Ba3Al2P4 (C2/c) by r2SCAN → unit cell volume 1007 Å³, number of atoms in the cell 36, volume per atom 27.97 Å³
Pt2NiCu9 (P-3m1) by r²SCAN+rVV10 → unit cell volume 143.3 Å³, number of atoms in the cell 12
SrCs$_{4}$F$_{6}$ (R$\bar{3}$c) by r2SCAN → unit cell volume (hexagonal axes, 66 atoms) 1628 Å³
GaScLa$_{2}$O$_{6}$ (P4/mmm) by MACE-MPA-0 (machine-learned potential) → unit cell volume (10 atoms) 127.4 Å³
CoNi4Ag3 (P4mm) by EAM (force field) → unit cell volume (Z = 1) 109.2 Å³
Cd3Zn2S3Se2 (Cm) by r2SCAN → unit cell volume 483.3 Å³, number of atoms in the cell 20
LaB$_{6}$ (Pm$\bar{3}$m) by PET-OMat-S (machine-learned potential) → unit cell volume (7 atoms) 71.73 Å³
Al$_{3}$Nb$_{4}$ (P6/mmm) by r2SCAN → unit cell volume 117.0 Å³, number of atoms in the cell 7